{"formula": "low-temperature monoclinic BaBiO3", "sg": "#14", "case": "negative charge carriers (e⁻)", "xc": "HSE06 + SOC", "Seebeck coefficient at 900 K (doping 1e+18 per cm³) [μV/K]": -177, "Seebeck coefficient at 900 K (doping 1e+19 per cm³) [μV/K]": -317, "Seebeck coefficient at 900 K (doping 1e+20 per cm³) [μV/K]": -185}